First-principles data

| Formula | Space group | Case | Theory | Result |
|---|---|---|---|---|
| orthorhombic Li(NH$_3$)BH$_4$ (lithium borohydride monoammoniate) | Pnma | C incorporated on the N sublattice | r²SCAN+rVV10 with HSE06 band edges | ε(0/+) − E$_v$ 3.70 eV; E$_c$ − ε(0/+) 3.68 eV; ε(-/0) − E$_v$ 5.18 eV; E$_c$ − ε(-/0) 2.20 eV |
| orthorhombic lanthanum gallate | Pnma | interstitial La | HSE | ε(-/0) − E$_v$ 5.06 eV; E$_c$ − ε(-/0) 0.36 eV |